Calculated properties

| crystal | symmetry | theory | result |
|---|---|---|---|
| orthorhombic AcAu | #63 | DFT (r2SCAN) | unit-cell volume (Z = 4) 245.1 Å³ |
| tetragonal ThPd$_{5}$Cd$_{2}$ | #123 | DFT (r2SCAN) | unit cell volume 282.7 Å³; number of formula units Z 2; volume per atom 17.67 Å³ |
| orthorhombic GaB$_{3}$P$_{4}$ | #38 | r2SCAN-L | volume of the conventional unit cell (Z = 2) 231.5 Å³; volume per atom 14.47 Å³ |
| orthorhombic SrO$_{2}$ | #71 | DFT (r2SCAN) | conventional cell volume 364.6 Å³; number of atoms in the cell 24; volume per atom 15.19 Å³ |